Simulation summary

Crystal	Symmetry	Functional	Remark	Result
orthorhombic Ag5Al	Cmmm	DFT (PBEsol)	-	unit-cell volume (Z = 2) 196.3 Å³
hexagonal MgSc6Sn	P-6m2	SCAN+rVV10	-	unit-cell volume 185.4 Å³; number of atoms in the cell 8; volume per atom 23.17 Å³
hexagonal Zr5ZnGe3	P63/mcm	DFT (r2SCAN)	-	unit-cell volume 339.3 Å³; number of atoms in the cell 18
Cu2Sb-type MnAlGe	P4/nmm	r²SCAN+rVV10	-	unit-cell volume (Z = 2) 88.20 Å³
tetragonal LaMg8Al4	I4/mmm	DFT (r2SCAN)	-	unit-cell volume (Z = 2) 558.5 Å³
monoclinic Si11C13	Cm	hybrid DFT (HSE06)	-	unit-cell volume (Z = 2) 481.9 Å³
monoclinic Ta2Cu	P21/m	DFT (LDA)	-	unit-cell volume (Z = 2) 90.26 Å³
monoclinic BiCu4O4	C2/m	r²SCAN+rVV10	-	unit-cell volume (36 atoms) 481.3 Å³
orthorhombic AgRhRuBr6	Fdd2	r²SCAN+rVV10	-	unit-cell volume 1809 Å³; number of formula units Z 8; volume per atom 25.12 Å³
monoclinic Cu5V12O30	C2/m	DFT (r2SCAN)	-	unit-cell volume (94 atoms) 1064 Å³
triclinic BaAl2TeI6	P-1	r²SCAN+rVV10	-	unit-cell volume 818.0 Å³; number of atoms in the cell 20; volume per atom 40.90 Å³
CaZnAsN	P4/nmm	r²SCAN+SOC	-	unit-cell volume 137.6 Å³; number of formula units Z 2
monoclinic sodium hydrosulfide (NaHS)	P21/m	r²SCAN+rVV10	-	unit-cell volume 99.54 Å³; number of atoms in the cell 6
trigonal CdCo2O3	P3m1	DFT (r2SCAN)	not the ground state	unit-cell volume 78.49 Å³; number of formula units Z 1; volume per atom 13.08 Å³
orthorhombic LaTiAg6	Pmm2	DFT (r2SCAN)	-	unit-cell volume 1271 Å³; number of formula units Z 8
Mn2B2Sn	Cmmm	PET-OMat-S (machine-learned potential)	-	unit-cell volume (10 atoms) 109.4 Å³
cubic La6AlCrO2	Fm-3m	DFT (r2SCAN)	doubtful: two programs disagree under PBEsol	unit-cell volume (40 atoms) 1034 Å³
tetragonal CaIrSi3	I4mm	DFT (PBEsol)	-	unit-cell volume 171.4 Å³; number of formula units Z 2; volume per atom 17.14 Å³
monoclinic Tl2Hg3S4	C2/c	DFT (PBEsol)	-	unit-cell volume (36 atoms) 904.7 Å³
PdTe2	P-3m1	DFT (r2SCAN)	-	unit-cell volume (3 atoms) 75.15 Å³
Bi2Sb2Se3Te3	Cm	PBE+D3(BJ)	-	unit-cell volume 595.4 Å³; number of atoms in the cell 20
Co5Cu2	Immm	DFT (r2SCAN)	-	unit-cell volume 153.7 Å³; number of formula units Z 2
MoSn2S2Se4	C2/m	r²SCAN+rVV10	-	unit-cell volume (18 atoms) 432.7 Å³
TlHgRhI6	P312	revPBE0	-	unit-cell volume 384.7 Å³; number of formula units Z 1
rhombohedral TiSn2S3Se3	R3	rev-vdW-DF2	-	unit-cell volume (hexagonal axes, Z = 3) 641.1 Å³
cubic HfOsAl2	Fm-3m	DFT (r2SCAN)	-	unit-cell volume (16 atoms) 249.6 Å³
Os4Sb4TeS3	P1	hybrid DFT (HSE06)	-	unit-cell volume 231.4 Å³; number of formula units Z 1
hexagonal LiSnN	P63mc	DFT (r2SCAN)	-	unit-cell volume (Z = 2) 90.80 Å³
cubic perovskite strontium titanate	-	SevenNet-0+D3(BJ) (machine-learned potential)	-	unit-cell volume (Z = 1) 60.11 Å³; volume per atom 12.02 Å³
trigonal Ta3NbV2C6	P3m1	hybrid DFT (HSE06)	-	unit-cell volume 123.3 Å³; number of formula units Z 1; volume per atom 10.28 Å³
rhombohedral V4ZrN5	R-3m	PET-OMat-S (machine-learned potential)	-	unit-cell volume (hexagonal axes) 282.8 Å³; number of formula units Z 3
trigonal copper antimony diselenide (CuSbSe2)	P3m1	MACE-MPA-0 (machine-learned potential)	-	unit-cell volume (4 atoms) 107.3 Å³